{"compound": "copper(II) tantalate (CuTa2O6)", "space_group": "P-42_1m, no. 113", "method": "PBEsol", "formation energy [eV/atom]": -2.35}